formula; space group; case; theory; remark; result; measured
ZrSnTe; P4/nmm, No. 129; dilute Cr solute; r2SCAN; "it replaces Zr; with a chemical potential of -1.49 eV for the replaced atom"; enthalpy of solution from the pure element 0.90 eV; -
IrNiSn4; P4/mmm, No. 123; -; HISS; -; volume 20.1 Å³/atom; -
SiP; -; sheet; HSE06+BSE; -; "binding energy Eb of the lowest-energy direct exciton 0.569 eV; first bright exciton energy EX 2.393 eV"; -
Y3TiBi5; P6_3/mcm, No. 193; -; r²SCAN+rVV10; -; "ωp 3.05 eV; Fermi-surface rms average of vF 5.23 ×10⁵ m/s; ρλ 32.8 ×10⁻¹⁶ Ω m²; minimum plasma energy ħω_p 1.88 eV; maximum plasma frequency 4.56 eV; resistivity × MFP along the best axis 17.8 ×10⁻¹⁶ Ω m²"; -
Rh2PdSn; I4/mmm, No. 139; -; r2SCAN; -; "mean Bader basin volume V_Bader of Rh 15.9 Å^3; mean Bader basin volume V_Bader of Pd 15.2 Å^3; mean Bader basin volume V_Bader of Sn 14.8 Å^3"; -
Na2InScSe4; I-4, No. 82; lattice parameters set to Na2InGaSe4 values; PET-OMAD-S+D3(BJ) (machine-learned potential); doubtful: it relaxed to a cell whose proportions differ from the given one's by over 8%; "elastic constant C11 74.31 GPa; elastic constant C12 45.37 GPa; elastic constant C13 24.69 GPa; elastic constant C33 19.54 GPa; elastic constant C44 6.82 GPa"; -
Na2In2B2P4O16(OH)2; P2_1/c, No. 14; -; r2SCAN; -; "E_hull 0.0 meV/atom; atomization energy per atom 5.23 eV per atom; mass per unit volume 3.53 g cm⁻³"; Na2In2B2P4O16(OH)2 (monoclinic): density 3.513 g/cm³ (calculated from X-ray cell)
Cu4LiAl; C2/m, No. 12; +2% axial strain in the [001] direction; LDA; -; mean density of states in a window of roughly ±0.2 eV centred on EF 0.294 states/eV per atom; -